Computed values

When neutral Cu on the Co site (next to 4 Co, 4 Cu and 4 Ni) in CuNiCo (#99) (54-atom simulation cell) is calculated with r²SCAN, the density of electronic states g(E) within roughly 0.4 eV on either side of the Fermi level is 0.848 states/eV per atom, the near-EF spin polarization is -64.27 %, the net spin magnetisation per cell is 43.03 Bohr magnetons and the largest single-site spin moment (m_max) is 1.987 Bohr magnetons. We ran r2SCAN with spin–orbit coupling on K2HgGeCl6 (R3) and found that its magnitude of the valence-band spin splitting is 0.00 meV and its conduction-band spin splitting is 0.00 meV. When amorphous Co₈₀Ta₁₄B₆ (at.%) is calculated with r²SCAN (remark: a learned potential made the glass), the volumetric mass density is 10.539 g/cm3, the average coordination number is 12.31, the mean bond length is 2.539 Å and the formation energy is 0.064 eV atom⁻¹. We ran r²SCAN on Y₂LaP₃ (#164) and found that its bulk modulus B0 is 84 GPa. When FeCdRb₂Cl₆ (#12) is calculated with r2SCAN+U+rVV10, the average Bader volume of Rb is 27.8 Å^3, the average Bader volume of Cd is 15.5 Å^3, the average Bader volume of Fe is 10.7 Å^3 and the average Bader volume of Cl is 30.1 Å^3. We ran r²SCAN on the 99Ru Mössbauer resonance in RuMgGe (#62) and found that its Ru isomer shift δ (vs. Ru metal) is -0.39 mm/s, its e²qQ for Ru is -0.60 mm/s, its principal EFG component Vzz at the Ru site is -7.73 ×10²¹ V/m² and its Ru quadrupolar asymmetry parameter ηQ is 0.25. When KVO₆S (#19) is calculated with r²SCAN, the cV(298 K) is 0.704 J/g·K. When Ga₂Ni₅Co (#55) is calculated with r²SCAN, the closest Co–Ni contact distance is 2.47 Å and the closest Ni–Ga contact distance is 2.48 Å. When Y₂TeSeS (#12) is calculated with r²SCAN, the Eg (r2SCAN, no SOC) is 2.07 eV. When PdErSb (#216) is calculated with r2SCAN+D4, the mean atomic volume is 22.9 Å³ per atom. We ran r2SCAN shifted to the HSE06 gap on PdRb₃F₆ (#14) and found that its static refractive index n(0) is 1.53, its high-frequency dielectric constant ε∞ is 2.35, its refractive index at 589 nm is 1.55, its Δn(λ → ∞) is 0.010, its birefringence Δn at 589 nm is 0.003 and its Abbe value is 33. We ran r²SCAN on AlNbTa₆ (#200) and found that its abs. cross section per particle volume (small sphere in water, 400–700 nm) is 13 μm²/μm³ and its abs. cross section per particle volume (small sphere in water, 700–1350 nm) is 3.1 μm²/μm³. We ran HSE12s on AgNiRhIr (#35) and found that its computed bandgap energy is 0.00 eV. When Ir₇Hf₃Si₄ (#12) is calculated with r²SCAN, the R at λ = 450 nm is 47 %, the R at λ = 550 nm is 49 %, the R at λ = 633 nm is 49 % and the R at λ = 650 nm is 49 %. We ran r²SCAN on BiSn₃Rh₄Ba₂ (#115) and found that its Ba 5d PDOS at EF (states/eV/Ba atom) is 0.44, its Rh 4d PDOS at EF (states/eV/Rh atom) is 0.68, its Sn 5s PDOS at EF (states/eV/Sn atom) is 0.059, its Sn 5p PDOS at EF (states/eV/Sn atom) is 0.41, its Bi 6s PDOS at EF (states/eV/Bi atom) is 0.040 and its Bi 6p PDOS at EF (states/eV/Bi atom) is 0.56. When Ni₂Mn₃VP₆O₂₄ (#1) is calculated with r2SCAN+U, the opposite-spin valence band edge below the VBM is 0.03 eV and the E_CBM(opposite spin) − E_CBM is 0.47 eV. We ran r²SCAN on V3TcB4 (Pmm2) and found that its London magnetic penetration depth of the defect-free crystal is 52 nm, its clean-limit coherence length (r2SCAN, with any SOC correction) is 667 nm, its λ × mean-squared phonon energy from r2SCAN (SOC correction included, if any) is 849 meV² and its logarithmic moment ω_log of the Eliashberg spectral function at the r2SCAN level, after any spin-orbit correction is 37.7 meV. We ran r2SCAN+U on MoNpCdO₆ (#102) and found that its magnetic moment is 0.33 μB/atom. When lead zinc vanadate hydroxide (PbZnVO₄(OH)) (#62) is calculated with HSE, the computed bandgap energy is 4.12 eV. When Sn₅Ni₃Sr₂ (#72) is calculated with r²SCAN, the density of states at the Fermi level is 0.42 per eV per atom. When MnRh2Al (Fm-3m) is calculated with LAK, the mean atomic volume is 14.2 Å³ per atom. When NiMg₆CaO₈ (#123) is calculated with r2SCAN+U, the highest spin moment in any atom-centred sphere is 1.64 Bohr magnetons. When AgIn2Te3At (Cm) is calculated with r2SCAN+rVV10, the electron effective mass along the b axis is 0.15 mₑ, the effective mass mn* for electrons 16° away from the c axis is 0.18 mₑ and the conduction-band effective mass 16° off the bc-plane normal is 0.24 mₑ. When Ti8CoGa2 (Immm) is calculated with r²SCAN, the closest Ti–Co contact distance is 2.35 Å, the closest Ti–Ga contact distance is 2.76 Å and the shortest Ti–Ti distance is 2.81 Å. We ran r2SCAN with HSE06 band edges on Al on Si's site in Si2ON2 (Cmc21) (remark: further charges may be stable) and found that its luminescence band width at room temperature for capture of an electron by the defect with charge 0 is 0.74 eV. When amorphous SiO₂–Al₂O₃ (81.7 mol% SiO₂, 18.3 mol% Al₂O₃) is calculated with r²SCAN (remark: a learned potential made the glass), the formation energy is -2.948 eV atom⁻¹. We ran HSE on a neutral S vacancy defect (site 2 of 9) in a sheet of Sn₄HfS₉Se (30-atom simulation cell) and found that its valence band maximum below the vacuum level is 5.93 eV. When C₃H₁₀NO₃P (#4) is calculated with r2SCAN+rVV10, the electron DOS effective mass is 1.1 mₑ, the conduction band effective density of states Nc at room temperature is 3.1e+19 cm⁻³, the E_CB2 − E_CB1 is 0.49 eV, the mh* is 21 mₑ, the m*_DOS,h is 12 mₑ and the effective DOS Nv (T = 300 K) is 1.1e+21 cm⁻³. When TiCs₃S₃ (#14) is calculated with r2SCAN+rVV10, the average Bader volume of Cs is 38.0 Å^3, the average Bader volume of Ti is 11.3 Å^3 and the average Bader volume of S is 37.3 Å^3. When Ga₃Cu₃Mg (#148) is calculated with r²SCAN, the R at λ = 450 nm is 61 %, the R at λ = 550 nm is 52 %, the R at λ = 633 nm is 46 % and the R at λ = 650 nm is 45 %. When In₅Sr₃ (#63) is calculated with r²SCAN (remark: metallic, and in good metals electrons carry most of the heat), the κel at room temperature from the Wiedemann–Franz relation is 17 W m⁻¹ K⁻¹, the Pugh's ratio B/G is 1.47, the compressional wave velocity is 3.57 km/s, the vt is 2.13 km/s, the vm is 2.36 km/s, the characteristic Debye temperature Θ is 223 K and the κ_min is 0.44 W m⁻¹ K⁻¹. When Ga₄NiMgO₈ (#160) is calculated with HSE, the computed Eg (direct) is 3.28 eV.